Simulation summary

Formula; Symmetry; Method; Remark; Result
orthorhombic Au2 Ca1 Se4 Sn1; I222; r2SCAN and r2SCAN+rVV10; signs depend on the cell's orientation; "Pockels tensor component r52 -1.29 pm/V; Pockels tensor component r63 0.76 pm/V; Pockels tensor component r41 0.01 pm/V"
orthorhombic ordered In0.5Al0.5N; Pna2_1; r²SCAN; signs depend on the cell's orientation; "Pockels tensor component r33 1.52 pm/V; Pockels tensor component r13 -1.04 pm/V; Pockels tensor component r51 -0.68 pm/V; Pockels tensor component r23 -0.55 pm/V; Pockels tensor component r42 -0.20 pm/V"
cubic Ir1 P1 S1; P2_13; r²SCAN; signs depend on the cell's orientation; Pockels tensor component r41 -0.01 pm/V
hexagonal Mo3 O8 Zn2; P6_3mc; r2SCAN and r2SCAN+U; signs depend on the cell's orientation; "Pockels tensor component r51 3.53 pm/V; Pockels tensor component r13 2.09 pm/V; Pockels tensor component r33 1.35 pm/V"
tetragonal Al1 In1 Mg1 O4; P4_122; r²SCAN; signs depend on the cell's orientation; Pockels tensor component r41 0.02 pm/V
monoclinic P2 Se6 Tb1 Tl1; P2_1; r2SCAN and r2SCAN+rVV10; signs depend on the cell's orientation; "Pockels tensor component r41 0.23 pm/V; Pockels tensor component r52 0.13 pm/V"
rhombohedral Cd1 In4 P4 Se1; R3m; r2SCAN and r2SCAN+rVV10; signs depend on the cell's orientation; "Pockels tensor component r33 -3.43 pm/V; Pockels tensor component r22 2.46 pm/V; Pockels tensor component r51 1.96 pm/V; Pockels tensor component r13 1.90 pm/V"
monoclinic ordered RuSe0.5S1.5; P2_1; r²SCAN; signs depend on the cell's orientation; "Pockels tensor component r32 -0.26 pm/V; Pockels tensor component r12 -0.16 pm/V; Pockels tensor component r43 -0.13 pm/V; Pockels tensor component r61 -0.09 pm/V; Pockels tensor component r52 0.09 pm/V; Pockels tensor component r41 0.08 pm/V"
monoclinic Ge1 K1 Nd1 S4; P2_1; r2SCAN and r2SCAN+rVV10; signs depend on the cell's orientation; "Pockels tensor component r63 -0.17 pm/V; Pockels tensor component r41 -0.05 pm/V"
orthorhombic ordered Sn0.5Ge0.5S; Pmn2_1; r2SCAN and r2SCAN+rVV10; signs depend on the cell's orientation; "Pockels tensor component r51 -2.59 pm/V; Pockels tensor component r33 2.02 pm/V; Pockels tensor component r13 -0.74 pm/V; Pockels tensor component r23 -0.45 pm/V; Pockels tensor component r42 -0.10 pm/V"
orthorhombic Ag3 Nb1 S2 Se2; Cmm2; r2SCAN and r2SCAN+rVV10; signs depend on the cell's orientation; "Pockels tensor component r33 0.76 pm/V; Pockels tensor component r51 -0.62 pm/V; Pockels tensor component r23 0.43 pm/V; Pockels tensor component r13 -0.34 pm/V; Pockels tensor component r42 0.26 pm/V"
orthorhombic Ge2 O7 S1; Pmn2_1; r2SCAN and r2SCAN+rVV10; signs depend on the cell's orientation; "Pockels tensor component r33 2.87 pm/V; Pockels tensor component r23 -2.15 pm/V; Pockels tensor component r51 0.99 pm/V; Pockels tensor component r42 -0.81 pm/V; Pockels tensor component r13 0.73 pm/V"
monoclinic F7 Si1 Y1; P2_1; r²SCAN; signs depend on the cell's orientation; "Pockels tensor component r41 -0.07 pm/V; Pockels tensor component r22 -0.07 pm/V"
K3B6O10Br; R3m; r²SCAN; signs depend on the cell's orientation; "Pockels tensor component r22 -0.96 pm/V; Pockels tensor component r51 0.30 pm/V; Pockels tensor component r13 0.24 pm/V; Pockels tensor component r33 0.05 pm/V"
orthorhombic Be1 Se2 Zn1; Pmc2_1; r²SCAN; signs depend on the cell's orientation; "Pockels tensor component r33 -1.22 pm/V; Pockels tensor component r23 0.68 pm/V; Pockels tensor component r42 0.57 pm/V; Pockels tensor component r51 0.50 pm/V; Pockels tensor component r13 0.35 pm/V"
rhombohedral Al1 P1 Si1; R3m; r²SCAN; signs depend on the cell's orientation; "Pockels tensor component r33 1.20 pm/V; Pockels tensor component r13 -0.14 pm/V; Pockels tensor component r51 -0.11 pm/V; Pockels tensor component r22 -0.05 pm/V"
orthorhombic Se4 Si1 Sr2; Ama2; r2SCAN and r2SCAN+rVV10; signs depend on the cell's orientation; "Pockels tensor component r23 1.97 pm/V; Pockels tensor component r51 -1.93 pm/V; Pockels tensor component r42 1.92 pm/V; Pockels tensor component r13 -1.80 pm/V; Pockels tensor component r33 1.42 pm/V"
Sr4BiSbO; I4mm; r2SCAN and r2SCAN+rVV10; signs depend on the cell's orientation; "Pockels tensor component r13 2.03 pm/V; Pockels tensor component r51 1.41 pm/V; Pockels tensor component r33 -1.08 pm/V"
monoclinic Al1 B1 Ba1 O4; Cm; r²SCAN; signs depend on the cell's orientation; "Pockels tensor component r51 -2.21 pm/V; Pockels tensor component r13 -1.86 pm/V; Pockels tensor component r31 -1.81 pm/V; Pockels tensor component r53 -0.99 pm/V"
cubic Au3 Ta1 Te4; P-43m; r2SCAN and r2SCAN+rVV10; signs depend on the cell's orientation; Pockels tensor component r41 -1.66 pm/V
AgAuF6; P312; r²SCAN; signs depend on the cell's orientation; "Pockels tensor component r22 30.5 pm/V; Pockels tensor component r41 0.71 pm/V"
GeI2; P63mc; r2SCAN and r2SCAN+rVV10; signs depend on the cell's orientation; "Pockels tensor component r51 1.23 pm/V; Pockels tensor component r33 0.88 pm/V; Pockels tensor component r13 0.15 pm/V"
rhombohedral Al2 Se6 Zn3; R3; r²SCAN; signs depend on the cell's orientation; "Pockels tensor component r33 -1.87 pm/V; Pockels tensor component r51 1.13 pm/V; Pockels tensor component r13 0.98 pm/V; Pockels tensor component r11 0.60 pm/V; Pockels tensor component r41 0.14 pm/V; Pockels tensor component r22 -0.05 pm/V"
KAl2(PO4)2F·4H2O; Pba2; r2SCAN and r2SCAN+rVV10; signs depend on the cell's orientation; "Pockels tensor component r42 -2.09 pm/V; Pockels tensor component r51 -1.27 pm/V; Pockels tensor component r13 -1.16 pm/V; Pockels tensor component r23 -1.05 pm/V; Pockels tensor component r33 -0.34 pm/V"